r2SCAN meta-GGA gives MgMnIr4Ga2 (space group P4/mmm) a hull distance of 0.0 meV per atom, a cohesive energy of 5.41 eV/atom, a density of states at the Fermi energy of 0.37 per eV per atom, an unrenormalised electronic heat capacity coefficient of 6.96 mJ/(mol K²), a D_calc of 14.74 g/cm³ and an energy of formation including the spin-orbit interaction of -0.499 eV/atom.
r2SCAN meta-GGA gives NbRu3 (space group P63/mmc, No. 194) a hull distance of 56 meV per atom, a cohesive energy of 6.47 eV/atom, a density of states at the Fermi energy of 1.39 per eV per atom, an unrenormalised electronic heat capacity coefficient of 13.12 mJ/(mol K²) and a D_calc of 11.32 g/cm³.
r2SCAN+rVV10 gives Ag2BeSnTe4 (space group I-42m, No. 121) a hull distance of 59 meV per atom, a cohesive energy of 3.14 eV/atom, a density of states at the Fermi energy of 0.06 per eV per atom, an unrenormalised electronic heat capacity coefficient of 1.04 mJ/(mol K²), a D_calc of 5.95 g/cm³ and an energy of formation including the spin-orbit interaction of -0.171 eV/atom.
r2SCAN meta-GGA gives CrCo3P4 (space group Pm, No. 6) a hull distance of 21 meV per atom, a cohesive energy of 4.41 eV/atom, a density of states at the Fermi energy of 0.28 per eV per atom, an unrenormalised electronic heat capacity coefficient of 5.28 mJ/(mol K²) and a D_calc of 6.37 g/cm³.
r2SCAN meta-GGA gives Ru4Rh5 (space group I4/mmm, No. 139) a hull distance of 24 meV per atom, a cohesive energy of 5.80 eV/atom, a density of states at the Fermi energy of 0.90 per eV per atom, an unrenormalised electronic heat capacity coefficient of 19.17 mJ/(mol K²) and a D_calc of 12.43 g/cm³.
r2SCAN meta-GGA predicts that YAgAl (space group P-62m, No. 189) has a hull distance of 23 meV per atom, a cohesive energy of 3.97 eV/atom, a density of states at the Fermi energy of 0.57 per eV per atom, an unrenormalised electronic heat capacity coefficient of 3.99 mJ/(mol K²) and a D_calc of 5.82 g/cm³.
r2SCAN meta-GGA predicts that ScPd5 (space group P-62m, No. 189) has a hull distance of 19 meV per atom, a cohesive energy of 4.68 eV/atom, a density of states at the Fermi energy of 0.39 per eV per atom, an unrenormalised electronic heat capacity coefficient of 5.58 mJ/(mol K²) and a D_calc of 10.31 g/cm³.
r2SCAN+rVV10 predicts that Tl2BaPaSe4 (space group P2/m, No. 10) has a hull distance of 71 meV per atom, a cohesive energy of 4.43 eV/atom, a density of states at the Fermi energy of 0.21 per eV per atom, an unrenormalised electronic heat capacity coefficient of 4.00 mJ/(mol K²), a D_calc of 7.03 g/cm³ and an energy of formation including the spin-orbit interaction of -1.319 eV/atom.
r2SCAN meta-GGA predicts that Zr2VCo3 (space group P63/mmc, No. 194) has a hull distance of 62 meV per atom, a cohesive energy of 5.24 eV/atom, a density of states at the Fermi energy of 1.07 per eV per atom, an unrenormalised electronic heat capacity coefficient of 15.18 mJ/(mol K²) and a D_calc of 8.00 g/cm³.
r2SCAN meta-GGA gives Nb4VMo (space group P-3m1, No. 164) a hull distance of 65 meV per atom, a cohesive energy of 6.01 eV/atom, a density of states at the Fermi energy of 1.06 per eV per atom, an unrenormalised electronic heat capacity coefficient of 15.06 mJ/(mol K²) and a D_calc of 8.49 g/cm³.
r2SCAN meta-GGA predicts that CuSi3P4 (space group Fmm2, No. 42) has a hull distance of 73 meV per atom, a cohesive energy of 4.11 eV/atom, a density of states at the Fermi energy of 0.19 per eV per atom, an unrenormalised electronic heat capacity coefficient of 3.52 mJ/(mol K²) and a D_calc of 3.15 g/cm³.
r2SCAN meta-GGA gives Sr4Cu3Ag (space group Pmm2, No. 25) a hull distance of 42 meV per atom, a cohesive energy of 2.80 eV/atom, a density of states at the Fermi energy of 0.58 per eV per atom, an unrenormalised electronic heat capacity coefficient of 11.04 mJ/(mol K²) and a D_calc of 4.63 g/cm³.
r2SCAN meta-GGA gives ordered Sr0.75Ca0.25Ag (space group Pm, No. 6) a hull distance of 6 meV per atom, a cohesive energy of 2.66 eV/atom, a density of states at the Fermi energy of 0.53 per eV per atom, an unrenormalised electronic heat capacity coefficient of 2.52 mJ/(mol K²) and a D_calc of 5.02 g/cm³.
r2SCAN meta-GGA gives La3NiCu3 (space group C2/m, No. 12) a hull distance of 12 meV per atom, a cohesive energy of 4.21 eV/atom, a density of states at the Fermi energy of 0.59 per eV per atom, an unrenormalised electronic heat capacity coefficient of 9.73 mJ/(mol K²) and a D_calc of 6.95 g/cm³.
r2SCAN meta-GGA gives Nb10Si7 (space group P-31m) a hull distance of 47 meV per atom, a cohesive energy of 6.37 eV/atom, a density of states at the Fermi energy of 0.55 per eV per atom, an unrenormalised electronic heat capacity coefficient of 22.1 mJ/(mol K²) and a D_calc of 6.88 g/cm³.
r2SCAN meta-GGA gives Hf6MnP2 (space group P-62m) a hull distance of 91 meV per atom, a cohesive energy of 6.05 eV/atom, a density of states at the Fermi energy of 0.51 per eV per atom, an unrenormalised electronic heat capacity coefficient of 10.89 mJ/(mol K²), a D_calc of 12.04 g/cm³ and an energy of formation including the spin-orbit interaction of -0.700 eV/atom.
r2SCAN meta-GGA gives YbCuGa3 (space group C2/m, No. 12) a hull distance of 7 meV per atom, a cohesive energy of 3.36 eV/atom, a density of states at the Fermi energy of 0.49 per eV per atom, an unrenormalised electronic heat capacity coefficient of 5.70 mJ/(mol K²), a D_calc of 8.33 g/cm³ and an energy of formation including the spin-orbit interaction of -0.476 eV/atom.
r2SCAN meta-GGA predicts that ScCo2Ge (space group Fm-3m) has a hull distance of 108 meV per atom, a cohesive energy of 4.75 eV/atom, a density of states at the Fermi energy of 0.23 per eV per atom, an unrenormalised electronic heat capacity coefficient of 2.16 mJ/(mol K²) and a D_calc of 7.43 g/cm³.
r2SCAN meta-GGA predicts that Y6SnSe2S3 (space group C2/m, No. 12) has a hull distance of 38 meV per atom, a cohesive energy of 5.43 eV/atom, a density of states at the Fermi energy of 0.31 per eV per atom, an unrenormalised electronic heat capacity coefficient of 8.8 mJ/(mol K²), a D_calc of 5.32 g/cm³ and an energy of formation including the spin-orbit interaction of -1.942 eV/atom.
r2SCAN meta-GGA predicts that MoNi4Pd2 (space group P1, No. 1) has a hull distance of 87 meV per atom, a cohesive energy of 4.60 eV/atom, a density of states at the Fermi energy of 0.94 per eV per atom, an unrenormalised electronic heat capacity coefficient of 15.54 mJ/(mol K²) and a D_calc of 10.36 g/cm³.
r2SCAN meta-GGA predicts that ScAgIn2 (space group P4/mmm, No. 123) has a hull distance of 29 meV per atom, a cohesive energy of 3.28 eV/atom, a density of states at the Fermi energy of 0.56 per eV per atom, an unrenormalised electronic heat capacity coefficient of 5.32 mJ/(mol K²) and a D_calc of 7.56 g/cm³.
r2SCAN meta-GGA gives Nb8PdGe2Sb4 (space group I-42m) a hull distance of 19 meV per atom, a cohesive energy of 5.32 eV/atom, a density of states at the Fermi energy of 0.52 per eV per atom, an unrenormalised electronic heat capacity coefficient of 18.3 mJ/(mol K²), a D_calc of 8.82 g/cm³ and an energy of formation including the spin-orbit interaction of -0.422 eV/atom.
r2SCAN meta-GGA predicts that Sc11Mg9Ag4 (space group Cmmm) has a hull distance of 0.0 meV per atom, a cohesive energy of 3.08 eV/atom, a density of states at the Fermi energy of 0.84 per eV per atom, an unrenormalised electronic heat capacity coefficient of 47.8 mJ/(mol K²) and a D_calc of 3.55 g/cm³.
r2SCAN+U predicts that TiO (space group Pmm2) has a hull distance of 75 meV per atom, a density of states at the Fermi energy of 0.06 per eV per atom, an unrenormalised electronic heat capacity coefficient of 0.28 mJ/(mol K²) and a D_calc of 4.24 g/cm³. Experimentally, TiO (NaCl type, Fm-3m) has a density of 4.93 g/cm³ (vacancies on both sublattices).